crystal & space group & system & theory & average coefficient of linear thermal expansion between 300 K and 1200 K from MD simulations using a universal machine-learning potential [10⁻⁶/K] \\
\hline
Sc2HfSe4 & Cmmm & temperature: 1200 & PET-MAD, by classical dynamics & 15.9 \\